At the r2SCAN+rVV10 with HSE06 band edges level, I-42d AgGaS2(110) on Fm-3m Na2S(111) shows a valence offset (film less substrate) of 0.10 eV and a conduction offset (film less substrate) of -1.22 eV. At the r2SCAN+rVV10 with HSE06 band edges level, Pnma P2O5(100) on I4/mmm Sr4P2O(001) shows a valence offset (film less substrate) of -6.73 eV and a conduction offset (film less substrate) of -1.03 eV.